DFT results

We ran PET-OMAD-S (machine-learned potential) on YSc2GaN4 [I4/mmm] and found that its unit-cell volume (Z = 2) is 186.5 Å³.
We ran DFT (r2SCAN) on Y2Co3Ga5 [Ibam] and found that its unit-cell volume is 650.8 Å³, its number of atoms in the cell is 40 and its volume per atom is 16.27 Å³.
When GaFe3N4 [P-43m] is calculated with DFT (PBEsol), the unit-cell volume (Z = 1) is 78.48 Å³.
When Ge2Sb2Se5 [P-3m1] is calculated with r2SCAN+rVV10, the unit-cell volume is 223.8 Å³ and the number of atoms in the cell is 9.
When SrCaPd2Au8 [Imm2] is calculated with BEEF-vdW, the unit-cell volume is 520.6 Å³ and the number of formula units Z is 2.
When Ge2Bi2STe4 [Cm] is calculated with DFT (PBE), the unit-cell volume (Z = 2) is 581.3 Å³.
When C6H2Br4 [P21/c] is calculated with rVV10, the unit-cell volume is 424.0 Å³, the number of atoms in the cell is 24 and the volume per atom is 17.67 Å³.
We ran r2SCAN+rVV10 on Ca3Au2Zn2P4 [P-3m1] and found that its unit-cell volume is 219.3 Å³ and its number of atoms in the cell is 11.
We ran DFT (PBEsol) on Fe6Al2GaB6 [C2/m] and found that its unit-cell volume is 267.2 Å³ and its number of atoms in the cell is 30.
We ran DFT (r2SCAN) on Ti4ReN2 [I4/mmm] and found that its unit-cell volume is 172.6 Å³ and its number of atoms in the cell is 14.
We ran PET-OMat-S (machine-learned potential) on kesterite-type Cu2ZnSiTe4 and found that its unit-cell volume is 435.9 Å³ and its number of atoms in the cell is 16.
We ran DFT (PBEsol) on LiAg2TaSe4 [P-42m] and found that its unit-cell volume is 229.5 Å³, its number of formula units Z is 1 and its volume per atom is 28.69 Å³.
When Hf3TiO8 [I-42m] is calculated with PET-OMAD-S+D3(BJ) (machine-learned potential), the unit-cell volume is 252.1 Å³ and the number of formula units Z is 2.
When La2YLuO6 [P3m1] is calculated with SevenNet-l3i5 (machine-learned potential), the unit-cell volume is 150.2 Å³ and the number of formula units Z is 1.
We ran r2SCANh on Be4Ga2Ge3SiN10 [P2] and found that its unit-cell volume is 376.0 Å³, its number of formula units Z is 2 and its volume per atom is 9.400 Å³.
When CaLaRhPt [Amm2] is calculated with hybrid DFT (HSE06), the unit-cell volume is 186.9 Å³, the number of atoms in the cell is 8 and the volume per atom is 23.36 Å³.
We ran r2SCAN+rVV10 on Cr4Sb2P3 [C2/m] and found that its unit-cell volume (18 atoms) is 317.9 Å³.
We ran r2SCAN+U+rVV10 on Cr4O5F2 [P-1] and found that its unit-cell volume is 223.7 Å³ and its number of atoms in the cell is 22.
When MgZn7O8 [Pm] is calculated with PET-OMAD-S+D3(BJ) (machine-learned potential), the unit-cell volume (16 atoms) is 185.7 Å³.
We ran DFT (r2SCAN) on Al2CS [P-4m2] and found that its unit-cell volume is 60.84 Å³, its number of atoms in the cell is 4 and its volume per atom is 15.21 Å³.
We ran WC on KScSe2 [R-3m] and found that its unit-cell volume (hexagonal axes) is 305.9 Å³ and its number of formula units Z is 3.
When InSb is calculated with DFT (LDA), the unit-cell volume is 265.2 Å³, the number of atoms in the cell is 8 and the volume per atom is 33.16 Å³.
When Sc2GeSe [P4/mmm] is calculated with DFT (r2SCAN), the unit-cell volume (Z = 1) is 82.85 Å³.
When CdHg3Zn4Se8 [P3m1] is calculated with Stillinger-Weber (force field), the unit-cell volume is 403.7 Å³ and the number of formula units Z is 1.
When δ-AuSn [P63/mmc] is calculated with vdW-DF-cx, the unit-cell volume (Z = 2) is 91.04 Å³ and the volume per atom is 22.76 Å³.
When Ni3Ti-type HfPd3 is calculated with DFT (LDA), the unit-cell volume (16 atoms) is 241.1 Å³.
When TiSn3S4Te3Se [Cm] is calculated with PET-OMAD-S (machine-learned potential), the unit-cell volume is 622.1 Å³ and the number of atoms in the cell is 24.
We ran DFT (PBEsol) on Cs2SnI6 double perovskite and found that its unit-cell volume is 1543 Å³ and its number of formula units Z is 4.
When pyrochlore Er2V2O7 is calculated with r2SCAN+U, the unit-cell volume is 980.3 Å³ and the number of formula units Z is 8.
We ran PET-OMAD-S+D3(BJ) (machine-learned potential) on Bi2Sb2STeSe4 [Pm] and found that its unit-cell volume (10 atoms) is 261.6 Å³.
We ran r2SCAN+rVV10 on ordered Rb0.5Na0.5ZnP [Pmma] and found that its unit-cell volume (12 atoms) is 279.0 Å³.
When chalcopyrite ZnSiAs2 is calculated with MS2, the unit-cell volume (Z = 4) is 341.5 Å³.